{"formula": "monoclinic GeRuO4", "sg": "P21/m", "xc": "r²SCAN", "magnetic moment [μB per atom]": 0.0}
{"formula": "orthorhombic Ca2TaWN5", "sg": "Cmc21", "xc": "r2SCAN with spin–orbit coupling", "spin-splitting energy ΔE (VB) [meV]": 19, "energy separation of the spin-split conduction bands [meV]": 13}
{"formula": "tetragonal YPtSn3", "sg": "I4mm", "xc": "r²SCAN", "unscreened plasma energy of the conduction electrons [eV]": 4.05, "lowest unscreened intraband plasma energy over electric-field directions [eV]": 2.33, "first (lowest) plasmon energy [eV]": 13.21, "solar absorptance of an opaque sample [%]": 38, "daylight transmittance of a 10 nm film [%]": 15, "hyperbolic bandwidth [eV]": 0.02}
{"formula": "tetragonal Sc3RhAu2(110) surface", "sg": "P4/mmm", "case": "9.3 Å film", "xc": "vdW-DF3-opt2", "remark": "doubtful: it includes the strain energy of another functional's geometry", "surface energy σ [J/m2]": 1.4}